Calculated properties

We ran PBEsol on Sc3Y2N5 [Immm] and found that its cell volume (20 atoms) is 248.5 Å³ and its volume per atom is 12.42 Å³. We ran r2SCAN+rVV10 on Gd₂SnI₂ [P-3m1, #164] and found that its cell volume (Z = 1) is 179.8 Å³. We ran r2SCAN+rVV10 on C18H18ClN3O4 [P1] and found that its cell volume (44 atoms) is 419.3 Å³ and its volume per atom is 9.530 Å³. We ran PBE+D3(BJ) on HfZrSe₄ [C2/m, #12] and found that its cell volume is 581.8 Å³, its number of atoms in the cell is 24 and its volume per atom is 24.24 Å³. When KLaW₂O₈ [P4/nnc, #126] is calculated with HSE06, the cell volume is 385.2 Å³, the number of atoms in the cell is 24 and the volume per atom is 16.05 Å³. We ran rVV10 on CdI2-type SiS₂ and found that its cell volume is 55.97 Å³ and its number of atoms in the cell is 3. When rock salt NaBr is calculated with r2SCAN, the cell volume is 210.4 Å³ and the number of formula units Z is 4. When BN [P-6m2, #187] is calculated with PBE, the cell volume (2 atoms) is 11.85 Å³. We ran r2SCANh on TaMoB2 [Amm2] and found that its cell volume is 85.52 Å³ and its number of formula units Z is 2. When KTlBr₂ [R-3m, #166] is calculated with PBEsol, the cell volume (hexagonal axes) is 424.6 Å³ and the number of atoms in the cell is 12. When CuInGe₂P₄ [Pc, #7] is calculated with r2SCAN, the cell volume is 329.3 Å³, the number of formula units Z is 2 and the volume per atom is 20.58 Å³. We ran PET-MAD-S 1.6 (machine-learned potential) on Tl₂SnPbI₆ [P4/mmm, #123] and found that its cell volume is 476.7 Å³ and its number of atoms in the cell is 10. When CaYTe2 [P63/mmc] is calculated with r2SCAN+rVV10, the cell volume is 242.5 Å³, the number of atoms in the cell is 8 and the volume per atom is 30.31 Å³. We ran PBEsol on LaNdPt₂CdSnGe₂ [Immm, #71] and found that its cell volume (Z = 4) is 695.4 Å³ and its volume per atom is 21.73 Å³. We ran r2SCAN on La₂Ni₃ZnSi₄ [P-4m2, #115] and found that its cell volume is 166.6 Å³ and its number of atoms in the cell is 10. When TaCr [Pm-3m, #221] is calculated with PET-OMAD-S (machine-learned potential), the cell volume is 28.63 Å³, the number of formula units Z is 1 and the volume per atom is 14.31 Å³. We ran PBEsol on Cs₂SrMg₂S₄ [C2/m, #12] and found that its cell volume is 518.1 Å³ and its number of atoms in the cell is 18. We ran PET-OMAD-S (machine-learned potential) on Cd₄SeTe₃ [Pm, #6] and found that its cell volume is 261.2 Å³, its number of formula units Z is 1 and its volume per atom is 32.65 Å³. When Cs₂SrMnBr₆ [P-3m1, #164] is calculated with PET-OMat-S (machine-learned potential), the cell volume (10 atoms) is 410.6 Å³ and the volume per atom is 41.06 Å³. When CdS [P6₃mc, #186] is calculated with PBE, the cell volume is 313.8 Å³ and the number of formula units Z is 6. We ran r2SCAN+rVV10 on SrIn₂P₂ [P6₃/mmc, #194] and found that its cell volume (Z = 2) is 260.8 Å³. We ran LDA on hexagonal close-packed Rh and found that its cell volume is 26.73 Å³, its number of atoms in the cell is 2 and its volume per atom is 13.36 Å³. We ran PBEsol on ScSb₂Se₃SBr [Cm, #8] and found that its cell volume (16 atoms) is 398.6 Å³ and its volume per atom is 24.91 Å³. We ran PBEsol on ScZrRu₂ [Fm-3m, #225] and found that its cell volume (16 atoms) is 261.4 Å³. We ran HSE06 on Ca3Al [P-6m2] and found that its cell volume (Z = 1) is 146.0 Å³ and its volume per atom is 36.50 Å³. When In₅P₄As [Imm2, #44] is calculated with GFN1-xTB (tight binding), the cell volume is 537.3 Å³ and the number of formula units Z is 2. We ran PW91 on IrSi [Pm-3m, #221] and found that its cell volume (2 atoms) is 27.34 Å³. When BaWCu₂ [R-3m, #166] is calculated with r2SCAN, the cell volume (hexagonal axes) is 280.9 Å³ and the number of formula units Z is 3. We ran r2SCAN+rVV10 on Ga2Te5 [I4/m] and found that its cell volume is 439.6 Å³, its number of formula units Z is 2 and its volume per atom is 31.40 Å³. When TiRhPtAu [Pmmm, #47] is calculated with PBEsol, the cell volume (4 atoms) is 59.62 Å³. We ran r2SCAN+U on Ba3FeOsO7 [Cm] and found that its cell volume is 423.6 Å³ and its number of formula units Z is 2. We ran r2SCAN on Na3NiO3 [P-1] and found that its cell volume is 187.9 Å³ and its number of formula units Z is 2.